First-principles data

r2SCAN+D3(BJ) run on C16H20S2 in P-1, at 1 GPa finished: distance from hydrogen to the furthest atom in its first coordination sphere = 1.093 Å, relative change in volume ΔV/V0 = -6.799 %
HSE06+D3 run on triclinic C6H8N10O10 in P-1, -0.8% biaxial strain in the (010) plane finished: distance from hydrogen to the furthest atom in its first coordination sphere = 1.029 Å, (010) out-of-plane strain = 0.764 %